formula & symmetry & method & result \\
\hline
YPtP & P6$_{3}$/mmc, No. 194 & DFT-HSE06 & conventional cell volume 113.0 Å³; number of atoms in the cell 6; volume per atom 18.84 Å³ \\
AgBiSeF$_{2}$ & Cmcm, No. 63 & DFT-PBEsol & unit cell volume (Z = 4) 426.7 Å³; volume per atom 21.33 Å³ \\
Ge$_{3}$As$_{4}$ & P6$_{3}$/m, No. 176 & PET-OMat-S (machine-learned potential) & cell volume V 386.0 Å³; number of atoms in the cell 14; volume per atom 27.57 Å³ \\
NiPt & P-6m2 & vdW-DF-C09 & volume of the unit cell 26.27 Å³; number of formula units Z 1 \\
In4Sb & P-3m1 & PET-MAD-S 1.6 (machine-learned potential) & volume of the conventional unit cell 132.7 Å³; number of formula units Z 1; volume per atom 26.54 Å³ \\
Ti$_{5}$Cu & Cmmm, No. 65 & DFT-HSE06 & unit cell volume 195.4 Å³; number of formula units Z 2; volume per atom 16.28 Å³ \\
TaNb5 & Cmmm & DFT-r2SCAN & unit cell volume (12 atoms) 216.5 Å³ \\
Ta$_{8}$SiC$_{3}$ & P$\bar{3}$m1, No. 164 & r2SCAN+SOC & cell volume 177.2 Å³; number of atoms in the cell 12; volume per atom 14.77 Å³ \\
Pd$_{5}$ZnSe & P4/mmm, No. 123 & PET-OMat-S (machine-learned potential) & unit cell volume 112.3 Å³; number of formula units Z 1; volume per atom 16.05 Å³ \\
CoSbS (cobalt antimony sulfide) & Pca2$_{1}$, No. 29 & r2SCAN+rVV10 & volume of the conventional unit cell 197.0 Å³; number of formula units Z 4; volume per atom 16.42 Å³ \\
Ba$_{3}$V$_{2}$Ge$_{4}$O$_{14}$ & C2, No. 5 & PBE+U & unit cell volume 684.5 Å³; number of formula units Z 2 \\
MoCrAs$_{3}$P & Cm, No. 8 & DFT-HSE06 & unit cell volume (12 atoms) 179.6 Å³ \\
Mg$_{2}$HgP$_{2}$ & P3m1, No. 156 & DFT-r2SCAN & unit cell volume 99.72 Å³; number of formula units Z 1 \\
LaPt$_{2}$Al$_{2}$ & P4/mmm, No. 123 & MS2 & cell volume V (Z = 1) 97.86 Å³ \\
Cd$_{2}$ZnC$_{10}$N$_{4}$O$_{8}$H$_{14}$Cl$_{4}$ & P$\bar{1}$, No. 2 & PBEsol+U & unit-cell volume (Z = 1) 516.8 Å³ \\
Sn$_{4}$SeS$_{7}$ & P3m1, No. 156 & PET-OMAD-S+D3(BJ) (machine-learned potential) & cell volume 256.3 Å³; number of formula units Z 1 \\
TaNb$_{3}$Pt$_{8}$ & Immm, No. 71 & DFT-r2SCAN & unit cell volume 389.2 Å³; number of atoms in the cell 24 \\
Ti$_{5}$C$_{2}$N$_{3}$ & P$\bar{6}$m2, No. 187 & DFT-PBEsol & cell volume V 99.10 Å³; number of formula units Z 1 \\
Ba$_{2}$ZrHfO$_{6}$ & P4/mmm, No. 123 & MACE-MPA-0 (machine-learned potential) & unit-cell volume 151.4 Å³; number of formula units Z 1 \\
PbSn$_{4}$Se$_{5}$ & I4/mmm, No. 139 & DFT-PBEsol & unit cell volume (20 atoms) 534.1 Å³; volume per atom 26.70 Å³ \\
cubic perovskite BaNbO$_{3}$ & - & DFT-PBEsol & volume of the unit cell (Z = 1) 67.57 Å³ \\
CaNi2GeN & Cmcm & DFT-r2SCAN & unit cell volume (20 atoms) 271.8 Å³ \\
InGa3TeSe3 & P3m1 & MACE-MPA-0+D3(BJ) (machine-learned potential) & unit cell volume 215.5 Å³; number of atoms in the cell 8 \\
SnSi7 & Amm2 & RPBE & unit-cell volume (16 atoms) 361.9 Å³ \\
IrAg5 & Cmmm & DFT-HSE06 & unit cell volume 202.5 Å³; number of atoms in the cell 12; volume per atom 16.87 Å³ \\
Mg$_{4}$Ir$_{2}$B$_{3}$ & C2/m, No. 12 & DFT-r2SCAN & unit-cell volume 256.1 Å³; number of formula units Z 2; volume per atom 14.23 Å³ \\
GePb3C3Sn & Cm & PET-OMAD-S (machine-learned potential) & unit cell volume (16 atoms) 327.3 Å³ \\
BaAu$_{2}$Cd$_{3}$ & C2/m, No. 12 & DFT-r2SCAN & unit cell volume 616.1 Å³; number of formula units Z 4 \\
NiAuB & P-3m1 & DFT-r2SCAN & unit cell volume (Z = 2) 71.28 Å³; volume per atom 11.88 Å³ \\
theta-dinickel silicide & - & rev-vdW-DF2 & unit-cell volume (6 atoms) 65.25 Å³; volume per atom 10.88 Å³ \\
BaSrTi2O6 & P4mm & PET-MAD-S 1.6 (machine-learned potential) & volume of the unit cell (10 atoms) 124.3 Å³; volume per atom 12.43 Å³ \\
MoNi$_{4}$ & I4/m, No. 87 & r2SCAN+rVV10 & unit cell volume 112.2 Å³; number of formula units Z 2 \\